DFT results

Task: estimate the HSE06+D3(BJ) result for LaScI2Br2 (Pm).
Answer: volume of the conventional unit cell 189.5 Å³ and number of atoms in the cell 6

Task: estimate the PBE result for InGa7Al2As10 (Pm).
Answer: volume of the conventional unit cell 484.9 Å³, number of atoms in the cell 20 and volume per atom 24.24 Å³

Task: estimate the MACE-MPA-0 (machine-learned potential) result for AlAsB3N3 (Pm) (remark: doubtful: it relaxed to a cell whose proportions differ from the given one's by over 8%).
Answer: volume of the conventional unit cell 86.00 Å³, number of atoms in the cell 8 and volume per atom 10.75 Å³

Task: estimate the r2SCAN result for LaMg11Rh (C2/m).
Answer: volume of the conventional unit cell 586.3 Å³ and number of formula units Z 2

Q: What does PET-OMAD-S (machine-learned potential) give for FLuO (R-3m)?
A: The volume of the conventional unit cell (hexagonal axes, 18 atoms) is 228.6 Å³.

Q: What does r2SCAN give for In4Rh (P4/mmm)?
A: The volume of the conventional unit cell is 121.3 Å³ and the number of formula units Z is 1.

Task: estimate the r2SCAN+rVV10 result for B2CPrPt2 (I4/mmm).
Answer: volume of the conventional unit cell (12 atoms) 158.9 Å³

Q: What does WC give for tetragonal GeP?
A: The volume of the conventional unit cell is 70.50 Å³ and the number of atoms in the cell is 4.

Q: What does PBE give for C2NbV (R-3m)?
A: The volume of the conventional unit cell (hexagonal axes, 12 atoms) is 121.9 Å³.

Q: What does PBE give for CsNiBr3 (P63/mmc)?
A: The volume of the conventional unit cell (10 atoms) is 326.1 Å³.

Task: estimate the PBE result for Si4TiZr (F222).
Answer: volume of the conventional unit cell 372.9 Å³, number of formula units Z 4 and volume per atom 15.54 Å³

Q: What does RPBE give for 2H-GaSb?
A: The volume of the conventional unit cell is 124.1 Å³, the number of atoms in the cell is 4 and the volume per atom is 31.03 Å³.

Q: What does r2SCAN give for Sc11Ru4 (Fm-3m)?
A: The volume of the conventional unit cell is 2371 Å³ and the number of formula units Z is 8.

Q: What does r2SCAN+rVV10 give for Y3LuNi4Sb4 (P-43m)?
A: The volume of the conventional unit cell (12 atoms) is 247.7 Å³.

Q: What does PBEsol give for Li2MgMn3O8 (R-3m)?
A: The volume of the conventional unit cell (hexagonal axes, 42 atoms) is 408.9 Å³.

Task: estimate the MACE-MPA-0 (machine-learned potential) result for Mo4FeCoB4 (P4/m).
Answer: volume of the conventional unit cell 103.1 Å³, number of atoms in the cell 10 and volume per atom 10.31 Å³

Q: What does r2SCAN give for CuNiS4W (P-42c)?
A: The volume of the conventional unit cell is 315.4 Å³ and the number of atoms in the cell is 14.

Q: What does r2SCAN+SOC give for GePd3Pt3Si2 (P-62m)?
A: The volume of the conventional unit cell (Z = 1) is 133.0 Å³.

Q: What does r2SCAN give for As2Ca3O8 (C2/m)?
A: The volume of the conventional unit cell (26 atoms) is 352.0 Å³.

Task: estimate the r2SCAN result for CsCl-type SbY.
Answer: volume of the conventional unit cell (2 atoms) 54.99 Å³ and volume per atom 27.50 Å³

Task: estimate the PBEsol result for Cr3TaCN3 (P3m1).
Answer: volume of the conventional unit cell 69.72 Å³, number of formula units Z 1 and volume per atom 8.715 Å³

Task: estimate the r2SCAN+rVV10 result for Nd4Se5Te (I-4).
Answer: volume of the conventional unit cell 2177 Å³ and number of atoms in the cell 80

Q: What does MACE-MPA-0 (machine-learned potential) give for NiRu5 (P-6m2)?
A: The volume of the conventional unit cell (6 atoms) is 80.85 Å³.

Q: What does MACE-MPA-0 (machine-learned potential) give for MoW (R3)?
A: The volume of the conventional unit cell (hexagonal axes) is 385.2 Å³ and the number of atoms in the cell is 24.

Q: What does r2SCAN+rVV10 give for Se3TeV2 (Pm)?
A: The volume of the conventional unit cell is 130.9 Å³ and the number of atoms in the cell is 6.

Task: estimate the PET-OMat-S (machine-learned potential) result for NaAu (Pm-3m).
Answer: volume of the conventional unit cell (Z = 1) 43.91 Å³

Task: estimate the PBEsol result for InNi2Sn5Sr2 (Amm2).
Answer: volume of the conventional unit cell 477.8 Å³, number of atoms in the cell 20 and volume per atom 23.89 Å³

Q: What does PBEsol give for Rh5TlAl4 (P4/mmm)?
A: The volume of the conventional unit cell is 140.1 Å³ and the number of atoms in the cell is 10.

Q: What does r2SCAN+U give for FeMoO3 (R3c)?
A: The volume of the conventional unit cell (hexagonal axes) is 333.9 Å³, the number of formula units Z is 6 and the volume per atom is 11.13 Å³.

Q: What does PBE give for scheelite-type O4VY?
A: The volume of the conventional unit cell is 290.0 Å³ and the number of atoms in the cell is 24.

Task: estimate the PBEsol result for HgTe3Zn2 (Cc).
Answer: volume of the conventional unit cell (24 atoms) 717.2 Å³

Task: estimate the optB88-vdW result for PtZr (Cmcm).
Answer: volume of the conventional unit cell 154.7 Å³, number of formula units Z 4 and volume per atom 19.34 Å³